With DFT (r2SCAN), we obtain for Ti2Ga [P63/mmc] a cell volume V of 96.66 Å³ and a number of atoms in the cell of 6.
Calculations on ordered InP0.2As0.8 [I-4m2] with DFT (LDA) yield a unit-cell volume (20 atoms) of 541.5 Å³ and a volume per atom of 27.08 Å³.
Calculations on Ta5Fe [C2/m] with DFT (r2SCAN) yield a cell volume V (12 atoms) of 202.1 Å³ and a volume per atom of 16.84 Å³.
Calculations on YPd2Zn [P63/mmc] with PET-OMAD-S (machine-learned potential) yield a conventional cell volume of 144.5 Å³ and a number of formula units Z of 2.
With r2SCAN+rVV10, we obtain for ZnSiN2 [R3m] a unit cell volume (hexagonal axes, 12 atoms) of 125.0 Å³.
With r2SCAN+SOC, we obtain for Li2ThSnSe4 [P2/m] a unit-cell volume (8 atoms) of 200.5 Å³.
With PBEsol+D3(BJ), we obtain for Ga4SbAs3 [P-43m] a unit cell volume (8 atoms) of 186.9 Å³.
With r2SCAN+rVV10, we obtain for Y3O4 [P-3m1] a volume of the unit cell of 120.5 Å³ and a number of atoms in the cell of 7.
With DFT (r2SCAN), we obtain for Co2NbTe6 [C2/m] a conventional cell volume of 942.1 Å³, a number of formula units Z of 4 and a volume per atom of 26.17 Å³.
Calculations on SrSc2O4 [Cmcm] with DFT (PBEsol) yield a volume of the conventional unit cell (28 atoms) of 346.8 Å³.
With DFT (r2SCAN), we obtain for HfZnGe [I4/mmm] a unit cell volume of 203.0 Å³ and a number of formula units Z of 4.
Calculations on TiWRuC [P-6m2] with SCAN yield a cell volume of 100.2 Å³ and a number of formula units Z of 2.